DFT results

## TiNbN2 [P4/mmm]
r2SCAN results
volume of the conventional unit cell: 40.64 Å³
number of atoms in the cell: 4

## VNb2CN2 [P-6m2]
r2SCAN results
volume of the conventional unit cell: 61.95 Å³
number of atoms in the cell: 6

## monoclinic ordered Ge0.5Si0.5O2 [Cc]
PBEsol results
volume of the conventional unit cell: 361.5 Å³
number of atoms in the cell: 24

## NaLi(N3)2 [Pnma]
r2SCAN+rVV10 results
volume of the conventional unit cell: 416.3 Å³
number of atoms in the cell: 32

## orthorhombic Hf2ZrTi3Nb3Ga3 [Cmm2]
HSE06 results
volume of the conventional unit cell (24 atoms): 434.0 Å³

## tetragonal CuMn7C2 [P4/mmm]
MACE-MPA-0 (machine-learned potential) results
volume of the conventional unit cell (10 atoms): 109.0 Å³
volume per atom: 10.90 Å³

## hexagonal TaN [P6_3mc]
PBEsol results
volume of the conventional unit cell (4 atoms): 51.21 Å³
volume per atom: 12.80 Å³

## orthorhombic Sc2Ag3Ga2 [Cmmm]
PBEsol results
volume of the conventional unit cell (14 atoms): 246.1 Å³
volume per atom: 17.58 Å³

## trigonal Cd3HgSTe3 [P3m1]
PET-MAD-S 1.6+D3(BJ) (machine-learned potential) results
volume of the conventional unit cell: 256.6 Å³
number of formula units Z: 1

## Ni6In2C [Fm-3m]
PBEsol results
volume of the conventional unit cell: 420.2 Å³
number of atoms in the cell: 36

## Sc2ZrSi2 [P4/mbm]
r2SCAN results
volume of the conventional unit cell (10 atoms): 191.6 Å³

## Na3VSb2Cl2 [Fmm2]
PET-OMat-S (machine-learned potential) results
volume of the conventional unit cell: 865.9 Å³
number of formula units Z: 4